First-principles data

Within HSE06 hybrid DFT, CdH2F4 (No. 70) is found to have a calculated direct band gap of 7.24 eV and a calculated band gap in the presence of spin-orbit coupling of 7.13 eV. C14H24Ge2 (No. 12) was studied in HSE06+BSE, where its binding energy of the lowest Q = 0 exciton equals 2.432 eV and its real part of the complex refractive index at 589 nm with excitonic effects equals 1.759. sodium zirconium selenide (NaZrSe2) (No. 166) was studied in r2SCAN meta-GGA, where its width of the transparency window above the lowest plasmon equals 0.45 eV, its width of the energy window where the principal components of Re ε differ in sign equals 1.00 eV, its chroma √(a*² + b*²) equals 15, its lightness L* equals 58, its a* equals -14 and its b* color value (+ yellow, − blue) equals 2. Within r2SCAN meta-GGA, Pd8InBi2 intermetallic (No. 71) is found to have a bare intraband plasma frequency ħω_p of 4.46 eV, a lowest principal unscreened plasma frequency of 3.56 eV, a localised surface plasmon Q factor (−ε_1/ε_2) for 633 nm light of 0.45, a solar-weighted absorptance of an optically thick sample of 35 %, a T_lum (film thickness 10 nm) of 26 % and a bandwidth of hyperbolic dispersion of 0.00 eV. MoAgPO4F2 (No. 2) was studied in r2SCAN+rVV10, where its atomic volume equals 14.7 Å3/atom. Sr2Ca2Sb2Se (I4/mmm) was studied in HSE06 hybrid DFT, where its heat of formation equals -1.36 eV atom⁻¹. Within HSE06 + spin-orbit coupling, conduction electrons in bismuth indium sulfide (BiIn3S6) (No. 11) is found to have a Seebeck coefficient (1e+18 cm⁻³ doping, 600 K) of -613 μV/K, a Seebeck coefficient (1e+19 cm⁻³ doping, 600 K) of -414 μV/K and a Seebeck coefficient (1e+20 cm⁻³ doping, 600 K) of -216 μV/K. sodium cerium vanadium fluoride (NaCeVF6) (No. 163) was studied in r2SCAN+U shifted to the HSE06 gap, where its n(0) equals 1.51, its high-frequency dielectric constant equals 2.27, its refractive index n (λ = 589 nm) equals 1.53, its long-wavelength Δn equals 0.072, its birefringence value (Δn) at λ = 589 nm equals 0.086 and its Abbe no. equals 30. nickel beryllium boride (NiBe2B) (No. 62) was studied in r2SCAN meta-GGA, where its bulk modulus equals 191 GPa. hafnium molybdenum silicide (Hf3Mo2Si4) (No. 19) was studied in r2SCAN meta-GGA, where its heat of formation equals -0.73 eV atom⁻¹. The point defect Ag_Ni in NiHf2AsP (No. 194) (1 of 6 replaced) was studied in optB88-vdW, where its electronic density of states near the Fermi level (within about 0.4 eV) equals 0.306 states/eV per atom. Within r2SCAN+rVV10, Sb2TeSe2 (0001) covered by MoP2 (021) is found to have a closest atomic contact across the interface of 2.76 angstrom. The (100) face of AgLaOSe (No. 129) (film thickness 10.2 Å) was studied in HSE06 hybrid DFT, where its average distance from each atom to its closest neighbor equals 2.483 angstrom, its film thickness t from the outermost nuclear positions equals 8.386 angstrom and its shortest interatomic distance equals 2.208 angstrom. Ba4As2O (001) covered by rhombohedral InSe (0001) was studied in r2SCAN+rVV10, where its interfacial work of separation equals 0.43 J m⁻², its closest atomic contact across the interface equals 3.46 angstrom and its potential step due to the interface dipole equals 1.57 eV. Within HSE06 hybrid DFT, manganese tantalum oxide (MnTaO4) (No. 2) (temperature: 300) is found to have a Γ_4ph/Γ_total of heat-carrying modes (300 K, BTE, HSE06) of 5.9 % and a phonon MFP at 50% of cumulative κ_L at 300 K from the HSE06 Boltzmann transport equation of 48.7 nm. Within r2SCAN + spin-orbit coupling, conduction electrons in barium hafnium tin oxide (Ba2HfSnO6) (No. 225) is found to have a Seebeck coefficient (1e+18 cm⁻³ doping, 900 K) of -634 μV/K, a Seebeck coefficient (1e+19 cm⁻³ doping, 900 K) of -437 μV/K, a Seebeck coefficient (1e+20 cm⁻³ doping, 900 K) of -252 μV/K and a Seebeck coefficient (1e+21 cm⁻³ doping, 900 K) of -102 μV/K. Within r2SCAN meta-GGA, NdAuSn intermetallic (No. 194) is found to have an atomic volume of 25.5 Å3/atom. Y2Ir2Zn intermetallic (No. 15) was studied in r2SCAN meta-GGA, where its heat of formation equals -0.82 eV atom⁻¹. Ba2Pt6GeSi (C2/m) was studied in r2SCAN meta-GGA, where its plasma energy ħω_p equals 3.38 eV, its √⟨v_F²⟩ equals 6.06 ×10⁵ m/s, its figure of merit ρ_0λ equals 27.7 ×10⁻¹⁶ Ω m², its lowest plasma frequency ω_p equals 2.92 eV, its max. plasma freq. equals 3.69 eV and its ρλ product along the best axis equals 23.9 ×10⁻¹⁶ Ω m². the Ir (100)/CdZnTe2 (001) [zincblende (100)] interface was studied in r2SCAN+rVV10 with HSE06 band edges (remark: this method failed a lab check: a barrier's change between two metals on one substrate), where its n-type SBH equals 0.93 eV and its p-type SBH equals 0.60 eV. AuBO2 (No. 14) was studied in r2SCAN meta-GGA, where its theoretical density equals 7.61 g/cm³, its E_hull (compound itself excluded from the hull) equals 88 meV atom⁻¹ and its cohesive energy per atom equals 5.36 eV atom⁻¹. Within r2SCAN meta-GGA, Ti5S4 (I4/m) is found to have a NN Ti–S separation of 2.46 angstrom. The point defect N_Se in rock-salt calcium selenide (No. 225) (at the allowed chemical potentials that minimize its formation energy) was studied in r2SCAN+rVV10 with HSE06 band edges, where its E_form at the VBM (q = +3) equals 2.17 eV, its E_form at the VBM (q = +2) equals 1.65 eV, its E_form at the VBM (q = 0) equals 2.13 eV and its E_form at the VBM (q = -1) equals 2.98 eV. RbNdSe2 (R-3m) was studied in r2SCAN+rVV10 and r2SCAN, where its electron–LO-phonon coupling constant α_e equals 2.08, its electron polaron binding energy E_p equals 50 meV, its electron polaron effective mass equals 0.81 mₑ, its dimensionless Fröhlich hole–phonon coupling constant equals 2.31, its hole polaron binding energy equals 55 meV and its hole effective mass including the polaron correction equals 1.1 mₑ.